Calculated properties

* triclinic C11H12ClF3N2O2RuS (P-1, #2): r2SCAN+rVV10 calculated least direct gap 2.93 eV